Simulation summary

According to rev-vdW-DF2, Sn3S4Se2 (C2/m) has a cell volume of 435.0 Å³ and a number of atoms in the cell of 18.

At the SevenNet-0 (machine-learned potential) level, Ta2O5 (tantalum pentoxide) (Cmmm) shows a cell volume of 198.0 Å³ and a number of atoms in the cell of 14.

According to DFT (PBEsol), Pt2PdTeSe5 (Cm) has a cell volume (Z = 2) of 368.2 Å³.

According to r2SCAN+rVV10, CaLa2ZnN (P4/mmm) has a cell volume (Z = 1) of 123.8 Å³.

According to r2SCAN+U, InVF4 (C2/c) has a cell volume (Z = 4) of 354.5 Å³.

At the DFT (PBEsol) level, Cd8S7Se (P3m1) shows a cell volume (16 atoms) of 401.7 Å³.

According to r2SCAN meta-GGA, Pd5Al6 (Immm) has a cell volume of 328.7 Å³, a number of formula units Z of 2 and a volume per atom of 14.94 Å³.

At the DFT (PBEsol) level, Sn2Ge2As3P (C2) shows a cell volume of 373.7 Å³, a number of formula units Z of 2 and a volume per atom of 23.36 Å³.

According to SCAN+rVV10, Pt2GeSi (Fm-3m) has a cell volume (16 atoms) of 231.0 Å³.

According to DFT (PBE), Co2Cu7P3 (P-3c1) has a cell volume of 301.0 Å³ and a number of atoms in the cell of 24.

At the HSE06 hybrid DFT level, PbMg4SeTe4 (I4/mmm) shows a cell volume (Z = 2) of 535.3 Å³.

At the r2SCAN meta-GGA level, layered perovskite LiLaTiO4 shows a cell volume of 171.6 Å³ and a number of atoms in the cell of 14.